Conduction electrons in B2O6SrTi (R-3, rhombohedral) was studied in HSE06 + spin-orbit coupling, where its Seebeck coefficient (1e+18 cm⁻³ doping, 900 K) equals -853 μV K⁻¹, its Seebeck coefficient (1e+19 cm⁻³ doping, 900 K) equals -654 μV K⁻¹, its Seebeck coefficient (1e+20 cm⁻³ doping, 900 K) equals -456 μV K⁻¹ and its Seebeck coefficient (1e+21 cm⁻³ doping, 900 K) equals -262 μV K⁻¹.
Within r²SCAN, C3Pa2Y (I4/mmm, tetragonal) is found to have a net magnetization of 0.0 μB per atom.